Crystal  Functional  Remark  Electron barrier [eV]  Hole barrier [eV]
TiIr3 (100) contact on LiAlGe (100)  r2SCAN+rVV10 with HSE06 band edges  this method failed a lab check: a barrier's change between two metals on one substrate  0.23  0.10